1. MgP2 [P43212]: DFT (r2SCAN) (remark: signs depend on the cell's orientation) ionic Pockels coefficient r41 0.06 pm/V
2. 51R-SiC: DFT (r2SCAN) (remark: signs depend on the cell's orientation) ionic Pockels coefficient r51 -0.25 pm/V, ionic Pockels coefficient r13 -0.29 pm/V, ionic Pockels coefficient r33 0.71 pm/V, ionic Pockels coefficient r22 0.02 pm/V
3. InNbTeO5(TeO3) [Pca21]: DFT (r2SCAN) (remark: signs depend on the cell's orientation) ionic Pockels coefficient r33 -10.3 pm/V, ionic Pockels coefficient r42 -6.25 pm/V, ionic Pockels coefficient r23 -2.94 pm/V, ionic Pockels coefficient r51 -3.01 pm/V, ionic Pockels coefficient r13 0.77 pm/V
4. h-YInO3: DFT (r2SCAN) (remark: signs depend on the cell's orientation) ionic Pockels coefficient r33 -1.18 pm/V, ionic Pockels coefficient r51 0.47 pm/V, ionic Pockels coefficient r13 -0.07 pm/V
5. ZnGa2SiAs4 [I-42m]: DFT (r2SCAN) (remark: signs depend on the cell's orientation) ionic Pockels coefficient r63 -0.64 pm/V, ionic Pockels coefficient r41 -0.64 pm/V
6. MgBe2S3 [Cc]: DFT (r2SCAN) (remark: signs depend on the cell's orientation) ionic Pockels coefficient r33 -1.14 pm/V, ionic Pockels coefficient r11 0.67 pm/V, ionic Pockels coefficient r21 -0.60 pm/V, ionic Pockels coefficient r62 -0.57 pm/V, ionic Pockels coefficient r42 0.36 pm/V, ionic Pockels coefficient r51 0.35 pm/V
7. CuAu-ordered InGaP2 [P-4m2]: DFT (r2SCAN) (remark: signs depend on the cell's orientation) ionic Pockels coefficient r51 -0.58 pm/V, ionic Pockels coefficient r13 -0.69 pm/V
8. Ca2MoO5 [C2]: DFT (r2SCAN) (remark: signs depend on the cell's orientation) ionic Pockels coefficient r61 1.47 pm/V, ionic Pockels coefficient r32 0.52 pm/V, ionic Pockels coefficient r43 0.41 pm/V, ionic Pockels coefficient r22 2.25 pm/V, ionic Pockels coefficient r12 -0.20 pm/V, ionic Pockels coefficient r52 -0.19 pm/V
9. ordered Ga0.75Al0.25Sb [P-43m]: r²SCAN and r²SCAN+rVV10 (remark: signs depend on the cell's orientation) ionic Pockels coefficient r41 0.94 pm/V
10. BeSiAsP [Cc]: DFT (r2SCAN) (remark: signs depend on the cell's orientation) ionic Pockels coefficient r23 0.27 pm/V, ionic Pockels coefficient r13 -0.27 pm/V, ionic Pockels coefficient r42 0.30 pm/V, ionic Pockels coefficient r51 -0.31 pm/V, ionic Pockels coefficient r11 0.09 pm/V, ionic Pockels coefficient r53 0.09 pm/V
11. ordered Ga0.75Al0.25N [Cm]: DFT (r2SCAN) (remark: signs depend on the cell's orientation) ionic Pockels coefficient r11 0.52 pm/V, ionic Pockels coefficient r51 0.75 pm/V, ionic Pockels coefficient r21 -0.54 pm/V, ionic Pockels coefficient r13 0.62 pm/V, ionic Pockels coefficient r33 -0.42 pm/V
12. TlVO2(SO4)·3H2O [P21]: DFT (r2SCAN) (remark: signs depend on the cell's orientation) ionic Pockels coefficient r22 -5.40 pm/V, ionic Pockels coefficient r61 -4.37 pm/V, ionic Pockels coefficient r32 4.30 pm/V, ionic Pockels coefficient r12 -1.68 pm/V, ionic Pockels coefficient r43 3.28 pm/V, ionic Pockels coefficient r41 1.38 pm/V
13. BiS2 [P21]: r²SCAN and r²SCAN+rVV10 (remark: signs depend on the cell's orientation) ionic Pockels coefficient r22 -1.62 pm/V, ionic Pockels coefficient r61 -3.85 pm/V, ionic Pockels coefficient r43 -0.94 pm/V, ionic Pockels coefficient r12 -1.43 pm/V, ionic Pockels coefficient r32 -0.52 pm/V, ionic Pockels coefficient r52 -0.01 pm/V
14. ordered BeSn0.5Ge0.5P2 [I-4]: DFT (r2SCAN) (remark: signs depend on the cell's orientation) ionic Pockels coefficient r63 0.07 pm/V, ionic Pockels coefficient r41 0.40 pm/V, ionic Pockels coefficient r51 -0.01 pm/V, ionic Pockels coefficient r13 -0.09 pm/V
15. BaMgF4 [Cmc21]: DFT (r2SCAN) (remark: signs depend on the cell's orientation) ionic Pockels coefficient r33 -0.92 pm/V, ionic Pockels coefficient r42 0.72 pm/V, ionic Pockels coefficient r13 -0.60 pm/V, ionic Pockels coefficient r51 0.22 pm/V, ionic Pockels coefficient r23 -0.25 pm/V